formula & symmetry & theory & remark & result \\
\hline
LaYO₃ & P3m1, trigonal & PET-OMAD-S+D3(BJ) (machine-learned potential) & - & unit cell volume (Z = 1) 72.56 Å³; volume per atom 14.51 Å³ \\
Sc₂InAlO₆ & R3, rhombohedral & SevenNet-0 (machine-learned potential) & - & cell volume (hexagonal axes) 340.6 Å³; number of formula units Z 3 \\
Ti₄N & Cmmm, orthorhombic & PET-OMat-S (machine-learned potential) & - & volume of the conventional unit cell 146.3 Å³; number of formula units Z 2 \\
Ga2PAs & R-3m & GGA-PBEsol & - & unit cell volume (hexagonal axes) 517.6 Å³; number of atoms in the cell 24 \\
Pb₄HgSe₃Te₂ & R3m, rhombohedral & GFN1-xTB (tight binding) & - & unit cell volume (hexagonal axes, Z = 3) 808.7 Å³ \\
Li₂PbGeS₄ & I4̄2m, tetragonal & r2SCAN+D4 & - & unit-cell volume 330.4 Å³; number of atoms in the cell 16 \\
BiO(AsO₄) & C2/c, monoclinic & r2SCAN+rVV10 & - & conventional cell volume 406.3 Å³; number of formula units Z 4; volume per atom 14.51 Å³ \\
YMnRuP₂ & I4̄m2, tetragonal & MS0 & - & volume of the unit cell (Z = 2) 148.2 Å³ \\
SbGaPAs & Pmm2, orthorhombic & PET-MAD-S 1.6 (machine-learned potential) & - & cell volume (Z = 1) 105.4 Å³ \\
Mg2WSe4 & P21/c & r2SCAN+rVV10 & - & conventional cell volume (56 atoms) 1270 Å³ \\
YAgTe2 & P212121 & N12 & - & cell volume V (16 atoms) 452.2 Å³; volume per atom 28.26 Å³ \\
wurtzite SiGe & P63mc & SCAN & - & cell volume V 85.15 Å³; number of formula units Z 2 \\
Ba₄Si₂O & P2₁/m, monoclinic & r²SCAN & - & unit cell volume 476.8 Å³; number of formula units Z 2 \\
L11 PtCo & - & GGA-PBE & not the ground state & cell volume (hexagonal axes, Z = 3) 81.45 Å³ \\
Na4BaS2I2 & P4/mmm & GGA-PBEsol & - & unit cell volume (9 atoms) 302.7 Å³ \\
Tl2Fe2O7 & R-3m & r2SCAN+U & - & unit cell volume (hexagonal axes) 756.4 Å³; number of formula units Z 6 \\
ZnNS₃ & C2/m, monoclinic & r2SCAN+rVV10+SOC & - & unit cell volume (20 atoms) 340.2 Å³ \\
LiGe₂P₃ & Cm, monoclinic & PET-OMat-S (machine-learned potential) & - & unit-cell volume (Z = 4) 496.4 Å³; volume per atom 20.68 Å³ \\
Cs₃La₂BiTe₆ & C2/m, monoclinic & r2SCAN+rVV10 & - & cell volume V 1011 Å³; number of formula units Z 2 \\
InAl₃Ga₂N₆ & Cm, monoclinic & PET-OMAD-S+D3(BJ) (machine-learned potential) & - & cell volume V 271.0 Å³; number of atoms in the cell 24 \\
1T-SnSe2 & P-3m1 & PBE+D3(BJ) & - & cell volume (3 atoms) 76.30 Å³ \\
Sr₂AuGe & P4/mmm, tetragonal & r²SCAN & - & volume of the unit cell (Z = 1) 111.8 Å³; volume per atom 27.94 Å³ \\
NbMn₄Al & F4̄3m, cubic & LDA & doubtful & cell volume (Z = 4) 286.4 Å³; volume per atom 11.93 Å³ \\
Lu₂PdAg & P4/mmm, tetragonal & OFR2 & - & unit cell volume (Z = 1) 82.17 Å³ \\